DFT results

HSE06 run on LuAs0.75V0.25O4 [I4_1/amd], random substitutional alloy finished: theoretical band gap with spin-orbit coupling = 5.23 eV
r2SCAN run on BaFe2PAs [I4mm], -0.75% strain applied along the [100] axis finished: lattice constant c = 12.62 Å, density = 6.359 g/cm³, mean distance to the nearest neighbour = 2.438 Å, shortest distance from As to its first shell of neighbours = 2.296 Å, longest distance from As to its first shell of neighbours = 2.303 Å, mean transverse strain = 0.233 %
r2SCAN+rVV10 shifted to the HSE06 gap run on Rb3Rh2Br9 [P6_3/mmc] finished: refractive index at 589 nm (across c) = 2.16, refractive index at 589 nm (along c) = 2.20
r2SCAN run on NiAg2CuIr3 [Cm] finished: density = 15.39 g/cm³, mean distance to the nearest neighbour = 2.642 Å, lattice constant a = 8.636 Å, lattice constant b = 3.811 Å, lattice constant c = 6.083 Å, β of the conventional cell = 99.66 °
r2SCAN run on MgTiN2 [Pnma], T = 600 K finished: lattice thermal conductivity = 9.7 W/(m K), isotopically pure lattice thermal conductivity = 9.8 W/(m K), lattice thermal conductivity in 100 nm grains = 6.7 W/(m K), lattice thermal diffusivity = 3.0 mm²/s, isochoric heat capacity = 3.28 MJ/(m³ K), heat capacity weighted anharmonic linewidth percent of frequency = 4.0
r2SCAN+U run on NiSc2TiO6 [R3] finished: net moment = 0.00 μB/atom
HSE06+SOC run on interface of InAs with AlSb0.875As0.125, (001) orientation, at the in-plane lattice constant of GaSb finished: electron barrier from the first layer into the second = 1.38 eV, hole barrier from the first layer into the second = -0.131 eV, theoretical first layer's gap = 0.263 eV, theoretical second layer's gap = 1.51 eV
r2SCAN with HSE06 band edges run on Y2Mo3O12 [P-421m], Co on Mo's site, site 4e at 0.21 0.71 0.64, in the growth that favours it most finished: formation energy with Fermi level in mid gap = 4.39 eV
r2SCAN run on Ti2Co3Zn [P4/mmm] finished: mean Bader basin volume (Ti) = 9.5 Å³, mean Bader basin volume (Co) = 15.0 Å³, mean Bader basin volume (Zn) = 12.3 Å³
r2SCAN run on (221) Mn2C surface [Pbcn] finished: work function = 3.65 eV
r2SCAN with HSE06 band edges run on diamond (C), interstitial Co, Δμ at the growth limit of lowest defect ΔHf finished: formation energy with Fermi level at valence band top (charge +2) = 13.43 eV, formation energy with Fermi level at valence band top (charge +1) = 13.45 eV, formation energy with Fermi level at valence band top (charge 0) = 15.62 eV, formation energy with Fermi level at valence band top (charge -1) = 18.30 eV
r2SCAN run on LiZrPtIn [F-43m] finished: hole mass (harmonic mean over directions) = 0.669 m_e